At the r2SCAN+rVV10 level, Ba3Pd2Te [Pmmn] shows a unit-cell volume of 418.9 Å³, a number of formula units Z of 2 and a volume per atom of 34.91 Å³.
According to MACE-MPA-0 (machine-learned potential), S3 Si2 Te1 [C2] has a cell volume of 319.2 Å³ and a number of formula units Z of 2.
According to SevenNet-l3i5 (machine-learned potential), Cu2 Ge1 Te4 Zn1 [Aem2] has a conventional cell volume (32 atoms) of 904.1 Å³ and a volume per atom of 28.25 Å³.
According to PET-OMAD-S (machine-learned potential), As1 Li1 Se2 [C2/m] has a unit cell volume (16 atoms) of 331.5 Å³.